Computed values

PbZrO3 (Cm), electrons | HSE06+SOC | max. power factor/τ (Seebeck magnitude ≥ 100 μV/K, T = 600 K): 7.4 ×10¹⁰ W/(m K² s) | max. power factor/τ (Seebeck magnitude ≥ 100 μV/K, T = 900 K): 15 ×10¹⁰ W/(m K² s)
ordered Mg0.5Zn0.5Te (R3m), p-type conduction | r²SCAN+SOC | peak relaxation-time-normalized power factor at 300 K: 6.6 ×10¹⁰ W/(m K² s) | peak relaxation-time-normalized power factor at 600 K: 19 ×10¹⁰ W/(m K² s) | peak relaxation-time-normalized power factor at 900 K: 33 ×10¹⁰ W/(m K² s)
Sr3SnSe4 (strontium tin selenide) (P4/mmm), electron transport | HSE06+SOC | max. power factor/τ (Seebeck magnitude ≥ 100 μV/K, T = 900 K): 26 ×10¹⁰ W/(m K² s)
monoclinic HfO2, electron transport | r²SCAN+SOC | peak relaxation-time-normalized power factor at 300 K: 7.2 ×10¹⁰ W/(m K² s) | peak relaxation-time-normalized power factor at 600 K: 21 ×10¹⁰ W/(m K² s) | peak relaxation-time-normalized power factor at 900 K: 35 ×10¹⁰ W/(m K² s)
Al2SiSe (I-42d), p-type conduction | r²SCAN+SOC | peak relaxation-time-normalized power factor at 300 K: 30 ×10¹⁰ W/(m K² s) | peak relaxation-time-normalized power factor at 600 K: 65 ×10¹⁰ W/(m K² s) | peak relaxation-time-normalized power factor at 900 K: 88 ×10¹⁰ W/(m K² s)
BaAg2SnSe2S2 (C2), electron transport | r²SCAN+SOC (remark: The undoped crystal's own electrons and holes change the coefficient by 10 μV/K or more up to 10¹⁸ per cm³ at 900 K, and the second set's often at heavier doping and lower temperature too. Those values hang on the gap, and on giving electrons and holes the same relaxation time. r2SCAN usually makes a gap too narrow. HSE06 gives these bands a gap of 1.14 eV) | peak relaxation-time-normalized power factor at 300 K: 4.0 ×10¹⁰ W/(m K² s) | peak relaxation-time-normalized power factor at 600 K: 9.1 ×10¹⁰ W/(m K² s) | peak relaxation-time-normalized power factor at 900 K: 12 ×10¹⁰ W/(m K² s)
LiY(CN2)2 (Pbcn), p-type conduction | r²SCAN+SOC | peak relaxation-time-normalized power factor at 300 K: 10 ×10¹⁰ W/(m K² s) | peak relaxation-time-normalized power factor at 900 K: 33 ×10¹⁰ W/(m K² s)
Ca4Nb2O9 (calcium niobium oxide) (P21/c), electron transport | HSE06+SOC | peak relaxation-time-normalized power factor at 300 K: 10 ×10¹⁰ W/(m K² s) | peak relaxation-time-normalized power factor at 600 K: 18 ×10¹⁰ W/(m K² s) | peak relaxation-time-normalized power factor at 900 K: 21 ×10¹⁰ W/(m K² s)
Cs2NaHoCl6 (cesium sodium holmium chloride) (Fm-3m), p-type conduction | r²SCAN+SOC | peak relaxation-time-normalized power factor at 300 K: 25 ×10¹⁰ W/(m K² s) | peak relaxation-time-normalized power factor at 600 K: 37 ×10¹⁰ W/(m K² s) | peak relaxation-time-normalized power factor at 900 K: 42 ×10¹⁰ W/(m K² s)
ordered Sn0.5Ge0.5O2 (I41md), p-type conduction | HSE06+SOC | peak relaxation-time-normalized power factor at 300 K: 4.9 ×10¹⁰ W/(m K² s) | peak relaxation-time-normalized power factor at 600 K: 14 ×10¹⁰ W/(m K² s) | peak relaxation-time-normalized power factor at 900 K: 24 ×10¹⁰ W/(m K² s)
Li3NbO4 (lithium niobium oxide) (Pmn21), p-type conduction | r²SCAN+SOC (remark: The holes are so heavy that they may hop rather than move in bands, which the calculation assumes) | peak relaxation-time-normalized power factor at 300 K: 17 ×10¹⁰ W/(m K² s) | peak relaxation-time-normalized power factor at 600 K: 23 ×10¹⁰ W/(m K² s) | peak relaxation-time-normalized power factor at 900 K: 24 ×10¹⁰ W/(m K² s)
SrLaAl3O7 (Cmm2), holes | HSE06+SOC (remark: The holes are so heavy that they may hop rather than move in bands, which the calculation assumes) | peak relaxation-time-normalized power factor at 300 K: 8.8 ×10¹⁰ W/(m K² s) | peak relaxation-time-normalized power factor at 600 K: 11 ×10¹⁰ W/(m K² s) | peak relaxation-time-normalized power factor at 900 K: 11 ×10¹⁰ W/(m K² s)
MgCd2Se2S (Cmc21), p-type conduction | HSE06+SOC | peak relaxation-time-normalized power factor at 300 K: 6.9 ×10¹⁰ W/(m K² s) | peak relaxation-time-normalized power factor at 600 K: 18 ×10¹⁰ W/(m K² s) | peak relaxation-time-normalized power factor at 900 K: 31 ×10¹⁰ W/(m K² s)
Sr2Sb2O2Se3 (C2/m), holes | r²SCAN+SOC (remark: The undoped crystal's own electrons and holes change the coefficient by 10 μV/K or more up to 10¹⁸ per cm³ at 900 K, and the second set's often at heavier doping and lower temperature too. Those values hang on the gap, and on giving electrons and holes the same relaxation time. r2SCAN usually makes a gap too narrow. HSE06 gives these bands a gap of 1.12 eV) | peak relaxation-time-normalized power factor at 300 K: 7.3 ×10¹⁰ W/(m K² s) | peak relaxation-time-normalized power factor at 600 K: 25 ×10¹⁰ W/(m K² s) | peak relaxation-time-normalized power factor at 900 K: 45 ×10¹⁰ W/(m K² s)
SeO2 (P42/mbc), p-type conduction | HSE06+SOC | peak relaxation-time-normalized power factor at 300 K: 11 ×10¹⁰ W/(m K² s) | peak relaxation-time-normalized power factor at 600 K: 28 ×10¹⁰ W/(m K² s) | peak relaxation-time-normalized power factor at 900 K: 41 ×10¹⁰ W/(m K² s)
Ba3In2WO9 (barium indium tungsten oxide) (P-3m1), p-type conduction | HSE06+SOC | peak relaxation-time-normalized power factor at 300 K: 19 ×10¹⁰ W/(m K² s) | peak relaxation-time-normalized power factor at 600 K: 35 ×10¹⁰ W/(m K² s) | peak relaxation-time-normalized power factor at 900 K: 42 ×10¹⁰ W/(m K² s)
ordered PtSe0.5S0.5 (P-4m2), electron transport | r²SCAN+SOC (remark: The undoped crystal's own electrons and holes change the coefficient by 10 μV/K or more up to 10¹⁹ per cm³ at 600 K and up to 10¹⁹ at 900 K, and the second set's often at heavier doping and lower temperature too. Those values hang on the gap, and on giving electrons and holes the same relaxation time. r2SCAN usually makes a gap too narrow. HSE06 gives these bands a gap of 1.38 eV) | max. power factor/τ (Seebeck magnitude ≥ 100 μV/K, T = 300 K): 4.4 ×10¹⁰ W/(m K² s) | max. power factor/τ (Seebeck magnitude ≥ 100 μV/K, T = 600 K): 24 ×10¹⁰ W/(m K² s)
Sr4CaO5 (I4/m), holes | r²SCAN+SOC | peak relaxation-time-normalized power factor at 300 K: 41 ×10¹⁰ W/(m K² s) | peak relaxation-time-normalized power factor at 600 K: 82 ×10¹⁰ W/(m K² s) | peak relaxation-time-normalized power factor at 900 K: 96 ×10¹⁰ W/(m K² s)
montroydite (HgO) (Pnma), p-type conduction | HSE06+SOC | peak relaxation-time-normalized power factor at 300 K: 24 ×10¹⁰ W/(m K² s) | peak relaxation-time-normalized power factor at 600 K: 59 ×10¹⁰ W/(m K² s) | peak relaxation-time-normalized power factor at 900 K: 88 ×10¹⁰ W/(m K² s)
Ruddlesden-Popper Sr2SnO4 (I4/mmm), electrons | r²SCAN+SOC | peak relaxation-time-normalized power factor at 300 K: 2.5 ×10¹⁰ W/(m K² s) | peak relaxation-time-normalized power factor at 600 K: 7.0 ×10¹⁰ W/(m K² s) | peak relaxation-time-normalized power factor at 900 K: 13 ×10¹⁰ W/(m K² s)
CuRhSnS4 (copper rhodium tin sulfide) (Imma), electron transport | HSE06+SOC | peak relaxation-time-normalized power factor at 300 K: 15 ×10¹⁰ W/(m K² s) | peak relaxation-time-normalized power factor at 600 K: 50 ×10¹⁰ W/(m K² s) | peak relaxation-time-normalized power factor at 900 K: 85 ×10¹⁰ W/(m K² s)
Ba2MgS3 (barium magnesium sulfide) (Pnma), electron transport | HSE06+SOC | peak relaxation-time-normalized power factor at 300 K: 3.0 ×10¹⁰ W/(m K² s) | peak relaxation-time-normalized power factor at 600 K: 8.0 ×10¹⁰ W/(m K² s) | peak relaxation-time-normalized power factor at 900 K: 14 ×10¹⁰ W/(m K² s)
Sn3As4 (P-43m), electrons | r²SCAN+SOC (remark: The undoped crystal's own electrons and holes change the coefficient by 10 μV/K or more up to 10¹⁸ per cm³ at 900 K, and the second set's often at heavier doping and lower temperature too. Those values hang on the gap, and on giving electrons and holes the same relaxation time. r2SCAN usually makes a gap too narrow. HSE06 gives these bands a gap of 1.09 eV) | max. power factor/τ (Seebeck magnitude ≥ 100 μV/K, T = 300 K): 7.6 ×10¹⁰ W/(m K² s) | max. power factor/τ (Seebeck magnitude ≥ 100 μV/K, T = 600 K): 31 ×10¹⁰ W/(m K² s)
Mg2PdO4 (magnesium palladium oxide) (Imma), electron transport | r²SCAN+SOC (remark: The undoped crystal's own electrons and holes change the coefficient by 10 μV/K or more up to 10¹⁸ per cm³ at 900 K, and the second set's often at heavier doping and lower temperature too. Those values hang on the gap, and on giving electrons and holes the same relaxation time. r2SCAN usually makes a gap too narrow. HSE06 gives these bands a gap of 2.47 eV) | peak relaxation-time-normalized power factor at 300 K: 15 ×10¹⁰ W/(m K² s) | peak relaxation-time-normalized power factor at 600 K: 39 ×10¹⁰ W/(m K² s) | peak relaxation-time-normalized power factor at 900 K: 60 ×10¹⁰ W/(m K² s)
melilite-type Ba2ZnGe2OS6, electron transport | HSE06+SOC | peak relaxation-time-normalized power factor at 300 K: 2.4 ×10¹⁰ W/(m K² s) | peak relaxation-time-normalized power factor at 600 K: 9.2 ×10¹⁰ W/(m K² s) | peak relaxation-time-normalized power factor at 900 K: 17 ×10¹⁰ W/(m K² s)
alpha-SnSe (Pnma), p-type conduction | HSE06+SOC | peak relaxation-time-normalized power factor at 300 K: 11 ×10¹⁰ W/(m K² s) | peak relaxation-time-normalized power factor at 600 K: 27 ×10¹⁰ W/(m K² s) | peak relaxation-time-normalized power factor at 900 K: 43 ×10¹⁰ W/(m K² s)
Sb3AsS6 (Pmc21), p-type conduction | HSE06+SOC | peak relaxation-time-normalized power factor at 300 K: 10 ×10¹⁰ W/(m K² s) | peak relaxation-time-normalized power factor at 600 K: 18 ×10¹⁰ W/(m K² s) | peak relaxation-time-normalized power factor at 900 K: 29 ×10¹⁰ W/(m K² s)
CuScTe2 (copper scandium telluride) (R3m), p-type conduction | HSE06+SOC | peak relaxation-time-normalized power factor at 300 K: 4.3 ×10¹⁰ W/(m K² s) | peak relaxation-time-normalized power factor at 600 K: 12 ×10¹⁰ W/(m K² s) | peak relaxation-time-normalized power factor at 900 K: 20 ×10¹⁰ W/(m K² s)
SmOBr (P4/nmm), holes | HSE06 | peak relaxation-time-normalized power factor at 300 K: 20 ×10¹⁰ W/(m K² s) | peak relaxation-time-normalized power factor at 600 K: 44 ×10¹⁰ W/(m K² s) | peak relaxation-time-normalized power factor at 900 K: 63 ×10¹⁰ W/(m K² s)
Sr2CaO3 (strontium calcium oxide) (Fddd), electron transport | r²SCAN+SOC | peak relaxation-time-normalized power factor at 300 K: 11 ×10¹⁰ W/(m K² s) | peak relaxation-time-normalized power factor at 600 K: 30 ×10¹⁰ W/(m K² s) | peak relaxation-time-normalized power factor at 900 K: 51 ×10¹⁰ W/(m K² s)
Ag2PdO2 (Immm), electrons | HSE06+SOC | peak relaxation-time-normalized power factor at 300 K: 5.1 ×10¹⁰ W/(m K² s) | peak relaxation-time-normalized power factor at 600 K: 18 ×10¹⁰ W/(m K² s) | peak relaxation-time-normalized power factor at 900 K: 35 ×10¹⁰ W/(m K² s)
orthorhombic La2TiO5, p-type conduction | r²SCAN+SOC | peak relaxation-time-normalized power factor at 300 K: 14 ×10¹⁰ W/(m K² s) | peak relaxation-time-normalized power factor at 600 K: 16 ×10¹⁰ W/(m K² s) | peak relaxation-time-normalized power factor at 900 K: 16 ×10¹⁰ W/(m K² s)